First-principles data

PBEsol gives magnesium niobium chromium carbide (Mg<sub>3</sub>Nb<sub>4</sub>CrC<sub>8</sub>) (R-3m) a volume of the conventional unit cell (hexagonal axes) of 515.0 Å³, a number of formula units Z of 3 and a volume per atom of 10.73 Å³.
r2SCAN+rVV10 predicts that lead lanthanum fluoride (Pb<sub>2</sub>LaF<sub>7</sub>) (R-3m) has a cell volume V (hexagonal axes) of 941.4 Å³ and a number of atoms in the cell of 60.
PBE gives GaBSb2 (P3m1) a unit cell volume of 95.28 Å³, a number of formula units Z of 1 and a volume per atom of 23.82 Å³.
r2SCAN predicts that rubidium technetium nitride (Rb<sub>3</sub>TcN<sub>3</sub>) (P2<sub>1</sub>/c) has a unit-cell volume of 609.0 Å³, a number of formula units Z of 4 and a volume per atom of 21.75 Å³.
r2SCAN gives pyrite-type PtSb<sub>2</sub> a cell volume V of 275.4 Å³ and a number of atoms in the cell of 12.
BEEF-vdW predicts that Au2AgSi (R-3m) has a unit-cell volume (hexagonal axes, Z = 3) of 215.3 Å³.
r2SCAN+rVV10 gives LaCu3O2(CO3) (P-1) a volume of the unit cell (20 atoms) of 248.0 Å³.
r2SCAN gives yttrium cobalt silicide (Y<sub>2</sub>CoSi<sub>2</sub>) (C2/m) a cell volume V (Z = 4) of 377.8 Å³ and a volume per atom of 18.89 Å³.
r2SCAN predicts that cesium barium indium bromide (CsBaInBr<sub>4</sub>) (Imma) has a conventional cell volume (28 atoms) of 1395 Å³.
r2SCAN+rVV10 gives silver mercury chloride (AgHgCl<sub>4</sub>) (P2<sub>1</sub>/c) a volume of the unit cell of 305.2 Å³ and a number of formula units Z of 2.
r2SCAN gives tin tantalum oxide (SnTaO<sub>3</sub>) (C2) a conventional cell volume (20 atoms) of 334.0 Å³ and a volume per atom of 16.70 Å³.
PBE gives Pb<sub>2</sub>OTe (R-3m) a conventional cell volume (hexagonal axes, Z = 3) of 307.3 Å³.
r2SCAN gives ScBN<sub>2</sub> (C2/m) a volume of the unit cell (16 atoms) of 148.6 Å³.
SCAN+rVV10 predicts that W2Al (I4/mcm) has a cell volume V of 179.5 Å³ and a number of formula units Z of 4.
BEEF-vdW predicts that InB<sub>2</sub>N<sub>2</sub>P (P3m1) has a cell volume of 135.9 Å³ and a number of formula units Z of 2.
PET-OMat-S (machine-learned potential) predicts that BaBe2CdB2O6F2 (P-3) has a unit-cell volume (Z = 1) of 157.9 Å³.
LDA gives YTeF (P6<sub>3</sub>/mmc) a unit-cell volume (12 atoms) of 278.1 Å³ and a volume per atom of 23.17 Å³.
r2SCAN gives BaAgZn<sub>6</sub> intermetallic (P4/mmm) a volume of the unit cell (8 atoms) of 164.3 Å³.
PBEsol predicts that lead hafnium titanium oxide (Pb<sub>3</sub>HfTi<sub>2</sub>O<sub>9</sub>) (Pmm2) has a unit cell volume (Z = 1) of 197.2 Å³.
HSE06 predicts that Li3Rh6Si2Ge (Immm) has a cell volume V of 286.4 Å³ and a number of atoms in the cell of 24.
EAM (force field) predicts that Fe<sub>4</sub>PdNi<sub>7</sub> intermetallic (Cmmm) has a unit-cell volume of 276.5 Å³ and a number of formula units Z of 2.
HSEsol predicts that Cs4Sc4TaP7S28 (P1) has a unit-cell volume (Z = 1) of 1163 Å³.
LDA gives hafnium zirconium selenide (HfZrSe<sub>4</sub>) (P-3m1) a conventional cell volume of 140.4 Å³, a number of formula units Z of 1 and a volume per atom of 23.40 Å³.
MEAM (force field) predicts that TiV intermetallic (Pm-3m) has a unit-cell volume (Z = 1) of 32.57 Å³.